{"formula": "Sc4Zn2Al5", "sg": "P2/m", "xc": "r²SCAN", "width of hyperbolic range [eV]": 0.00, "mean interband ε2 from 800 to 2500 nm": 39}
{"formula": "tetragonal ordered Mg₇In₀.₅Al₀.₅", "sg": "P4/mmm, #123", "xc": "r²SCAN", "width of hyperbolic range [eV]": 0.00, "mean interband ε2 from 800 to 2500 nm": 61}
{"formula": "orthorhombic LaPtZn", "sg": "Pnma, #62", "xc": "r²SCAN", "width of hyperbolic range [eV]": 0.00, "mean interband ε2 from 800 to 2500 nm": 40}
{"formula": "monoclinic Sc₃Hf₄N₈", "sg": "C2/m, #12", "xc": "r²SCAN", "width of hyperbolic range [eV]": 0.15, "mean interband ε2 from 800 to 2500 nm": 0.26}
{"formula": "tetragonal ZrNiSiP", "sg": "P4/nmm, #129", "xc": "r²SCAN", "width of hyperbolic range [eV]": 0.00, "mean interband ε2 from 800 to 2500 nm": 34}
{"formula": "La3Cu4In2", "sg": "C2/m", "xc": "r²SCAN", "width of hyperbolic range [eV]": 0.00, "mean interband ε2 from 800 to 2500 nm": 39}
{"formula": "orthorhombic BaLaZn₁₀", "sg": "Pmmm, #47", "xc": "r²SCAN", "width of hyperbolic range [eV]": 0.00, "mean interband ε2 from 800 to 2500 nm": 40}
{"formula": "monoclinic Ca₃RhIn₂", "sg": "C2/c, #15", "xc": "r²SCAN", "width of hyperbolic range [eV]": 0.00, "mean interband ε2 from 800 to 2500 nm": 28}
{"formula": "PdCu3Zn4", "sg": "I4/mmm", "xc": "r²SCAN", "width of hyperbolic range [eV]": 0.00, "mean interband ε2 from 800 to 2500 nm": 40}
{"formula": "tetragonal Ca₂Pd₃PtAl₄", "sg": "P4̄m2, #115", "xc": "r²SCAN", "width of hyperbolic range [eV]": 0.00, "mean interband ε2 from 800 to 2500 nm": 47}
{"formula": "Ca3Zn4Ga4", "sg": "Immm", "xc": "r²SCAN", "width of hyperbolic range [eV]": 0.00, "mean interband ε2 from 800 to 2500 nm": 28}
{"formula": "Ca4Ag2In", "sg": "P63/mmc", "xc": "r²SCAN", "width of hyperbolic range [eV]": 0.00, "mean interband ε2 from 800 to 2500 nm": 44}
{"formula": "tetragonal Cu₃Sn", "sg": "I4/mmm, #139", "xc": "r²SCAN", "width of hyperbolic range [eV]": 0.00, "mean interband ε2 from 800 to 2500 nm": 31}
{"formula": "orthorhombic BaMg₂Au₃", "sg": "Cmcm, #63", "xc": "r²SCAN", "width of hyperbolic range [eV]": 0.00, "mean interband ε2 from 800 to 2500 nm": 42}
{"formula": "tetragonal Y₄Ru₃Ag", "sg": "P4/mmm, #123", "xc": "r²SCAN", "width of hyperbolic range [eV]": 0.00, "mean interband ε2 from 800 to 2500 nm": 28}
{"formula": "orthorhombic Y₃AuO", "sg": "Cmcm, #63", "xc": "r²SCAN", "width of hyperbolic range [eV]": 0.00, "mean interband ε2 from 800 to 2500 nm": 27}
{"formula": "monoclinic Y₅HfN₆", "sg": "C2/m, #12", "xc": "r²SCAN", "width of hyperbolic range [eV]": 0.00, "mean interband ε2 from 800 to 2500 nm": 1.6}
{"formula": "tetragonal Sc₂RhIr", "sg": "P4/mmm, #123", "xc": "r²SCAN", "width of hyperbolic range [eV]": 0.00, "mean interband ε2 from 800 to 2500 nm": 54}
{"formula": "tetragonal Cu₁₅ZnAl₄", "sg": "P4/mmm, #123", "xc": "r²SCAN", "width of hyperbolic range [eV]": 0.00, "mean interband ε2 from 800 to 2500 nm": 9.9}
{"formula": "orthorhombic CaYPtAu", "sg": "Amm2, #38", "xc": "r²SCAN", "width of hyperbolic range [eV]": 0.00, "mean interband ε2 from 800 to 2500 nm": 33}
{"formula": "Zr2IrSi", "sg": "P21/m", "xc": "r²SCAN", "width of hyperbolic range [eV]": 0.00, "mean interband ε2 from 800 to 2500 nm": 36}
{"formula": "tetragonal V₂MoAl", "sg": "P4/mmm, #123", "xc": "r²SCAN", "width of hyperbolic range [eV]": 0.00, "mean interband ε2 from 800 to 2500 nm": 43}
{"formula": "CaRhSi", "sg": "P21/c", "xc": "r²SCAN", "width of hyperbolic range [eV]": 0.00, "mean interband ε2 from 800 to 2500 nm": 32}
{"formula": "orthorhombic Sc₂HfCuAu₂Zn₃", "sg": "Amm2, #38", "xc": "r²SCAN", "width of hyperbolic range [eV]": 0.00, "mean interband ε2 from 800 to 2500 nm": 33}